Computed values

We ran DFT (PBEsol) on HfGeZrTiO8 (space group I-4) and found that its conventional cell volume (24 atoms) is 250.0 Å³.
We ran SevenNet-0 (machine-learned potential) on Au3AgIn3Bi2 (space group C222_1) and found that its conventional cell volume is 943.6 Å³ and its number of formula units Z is 4.
When MgNi5 (space group Cmmm) is calculated with PET-OMat-S (machine-learned potential), the conventional cell volume is 138.8 Å³, the number of formula units Z is 2 and the volume per atom is 11.57 Å³.
When LiYMg7Zn15N16 (space group P3m1) is calculated with r2SCANh, the conventional cell volume is 436.8 Å³ and the number of formula units Z is 1.
We ran DFT (r2SCAN) on Yb4SiSe3 (space group Fmmm) and found that its conventional cell volume (32 atoms) is 789.3 Å³.
When rock salt calcium monoselenide is calculated with SCAN, the conventional cell volume is 207.7 Å³ and the number of formula units Z is 4.
We ran DFT (r2SCAN) on Sr2FeO2F2 (space group I4/mmm) and found that its conventional cell volume is 205.9 Å³ and its number of atoms in the cell is 14.
We ran DFT (PBEsol) on FeAlO4 (space group P2_1/c) (remark: not the ground state) and found that its conventional cell volume (Z = 2) is 107.0 Å³.
When Zr3I4Br2 (space group P31m) is calculated with DFT (r2SCAN), the conventional cell volume (Z = 1) is 298.9 Å³.
When KInC2O6 (space group R-3) is calculated with SevenNet-0 (machine-learned potential), the conventional cell volume (hexagonal axes) is 415.9 Å³, the number of formula units Z is 3 and the volume per atom is 13.86 Å³.
We ran PET-OMat-S (machine-learned potential) on Au2GeSSe2 (space group Cmc21) (remark: doubtful: it relaxed to a cell whose proportions differ from the given one's by over 8%) and found that its conventional cell volume is 743.7 Å³ and its number of atoms in the cell is 24.
When CdZnSn2Sb4 (space group I-4) is calculated with HISS, the conventional cell volume is 522.3 Å³ and the number of atoms in the cell is 16.
We ran DFT (PBEsol) on Y2CuZnAs2O2 (space group P-4m2) and found that its conventional cell volume (Z = 1) is 130.5 Å³.
When AgAu3Sb (space group C2/c) is calculated with DFT-LDA, the conventional cell volume (Z = 4) is 361.7 Å³.
When Cu2InScO4 (space group R-3m) is calculated with PET-OMat-S+D3(BJ) (machine-learned potential), the conventional cell volume (hexagonal axes) is 319.5 Å³ and the number of atoms in the cell is 24.
When Mg2CdSe3 (space group C2/m) is calculated with r2SCAN+rVV10, the conventional cell volume is 507.6 Å³ and the number of formula units Z is 4.